DFT results

TiCu₂Zn in P4/mmm | DFT (r2SCAN) | interband ε2 at 3 eV: 12 | interband ε2 at 5 eV: 7.6
Ti₄ZnC₂As in P6̄m2 | DFT (r2SCAN) | interband ε2 at 3 eV: 15 | interband ε2 at 5 eV: 12
CaZn₅Al₂ in Immm | DFT (r2SCAN) | interband ε2 at 3 eV: 18 | interband ε2 at 5 eV: 4.1
Y₂ScRh₃ in P4/mmm | DFT (r2SCAN) | interband ε2 at 0.5 eV: 79 | interband ε2 at 0.75 eV: 43 | interband ε2 at 1 eV: 33 | interband ε2 at 1.25 eV: 20 | interband ε2 at 1.5 eV: 14 | interband ε2 at 2 eV: 9.3
BaIrZn₂Ge in P4/mmm | DFT (r2SCAN) | interband ε2 at 3 eV: 17 | interband ε2 at 5 eV: 7.9
La₂CoGaSn in P4/mmm | DFT (r2SCAN) | interband ε2 at 0.5 eV: 43 | interband ε2 at 0.75 eV: 43 | interband ε2 at 1 eV: 48 | interband ε2 at 1.25 eV: 38 | interband ε2 at 1.5 eV: 25 | interband ε2 at 2 eV: 15
Sc₃Au₄Ga₄ in Immm | DFT (r2SCAN) | interband ε2 at 0.5 eV: 45 | interband ε2 at 0.75 eV: 32 | interband ε2 at 1 eV: 34 | interband ε2 at 1.25 eV: 32 | interband ε2 at 1.5 eV: 22 | interband ε2 at 2 eV: 14
V₆AuSb in Pm3̄ | DFT (r2SCAN) | interband ε2 at 0.5 eV: 59 | interband ε2 at 0.75 eV: 49 | interband ε2 at 1 eV: 37 | interband ε2 at 1.25 eV: 40 | interband ε2 at 1.5 eV: 39 | interband ε2 at 2 eV: 30
Ca2Pt3CuGa4 in P-4m2 | DFT (r2SCAN) | interband ε2 at 3 eV: 5.9 | interband ε2 at 5 eV: 6.3
Sc₃MgAg₄ in P4/mmm | DFT (r2SCAN) | interband ε2 at 0.5 eV: 61 | interband ε2 at 0.75 eV: 27 | interband ε2 at 1 eV: 15 | interband ε2 at 1.25 eV: 13 | interband ε2 at 1.5 eV: 12 | interband ε2 at 2 eV: 9.4
Ni2Au in Fd-3m | DFT (r2SCAN) | interband ε2 at 0.5 eV: 73 | interband ε2 at 0.75 eV: 44 | interband ε2 at 1 eV: 38 | interband ε2 at 1.25 eV: 28 | interband ε2 at 1.5 eV: 22 | interband ε2 at 2 eV: 18
ZrZn₂Ge₂ in Cmcm | DFT (r2SCAN) | interband ε2 at 3 eV: 21 | interband ε2 at 5 eV: 10
Sc₂ZrSe₄ in C2/m | DFT (r2SCAN) | interband ε2 at 3 eV: 6.0 | interband ε2 at 5 eV: 7.2
AlB2-type LuB2 in P6/mmm | DFT (r2SCAN) | interband ε2 at 0.5 eV: 0.00 | interband ε2 at 0.75 eV: 0.00 | interband ε2 at 1 eV: 0.08 | interband ε2 at 1.25 eV: 0.85 | interband ε2 at 1.5 eV: 4.1 | interband ε2 at 2 eV: 7.8
TiVIr2 in P4/mmm | DFT (r2SCAN) | interband ε2 at 0.5 eV: 75 | interband ε2 at 0.75 eV: 38 | interband ε2 at 1 eV: 28 | interband ε2 at 1.25 eV: 24 | interband ε2 at 1.5 eV: 27 | interband ε2 at 2 eV: 30
Hf3NbC2As2 in P3m1 | DFT (r2SCAN) | interband ε2 at 0.5 eV: 45 | interband ε2 at 0.75 eV: 21 | interband ε2 at 1 eV: 23 | interband ε2 at 1.25 eV: 23 | interband ε2 at 1.5 eV: 22 | interband ε2 at 2 eV: 17